{"compound": "PdZr", "space_group": "P4/nmm, no. 129", "system": "lattice fixed to that of TaPd", "method": "DFT (r2SCAN)", "computed energy gap [eV]": 0.00}
{"compound": "Co3Ni2", "space_group": "R-3m", "method": "DFT (r2SCAN)", "computed energy gap [eV]": 0.00}